{"compound": "Fe5 O16 P4", "space_group": "P-1", "method": "the RPA on the spins' coupling (on r²SCAN+U's orbitals)", "remark": "too small to rank the orders", "RPA energy gain of ferromagnetic over antiparallel alignment [meV per magnetic atom]": -5}